Simulation summary

Crystal; Symmetry; Method; Real part of the dielectric function at 633 nm; Imaginary dielectric function ε2(633 nm)
Ca6Pt5Ag; Cmmm, orthorhombic; r2SCAN; -14; 13